Calculated properties

| Crystal | Space group | System | Theory | Surface energy [J/m2] |
|---|---|---|---|---|
| Ag2GeIn2O6 | C2/m | (110) surface plane, film thickness 9.4 Å | GGA-PBEsol | 1.0 |